Computed values

With r²SCAN, we obtain for Ba2Zn2Si in C2/m, #12 a magnetic moment per atom of 0.0 μB/atom.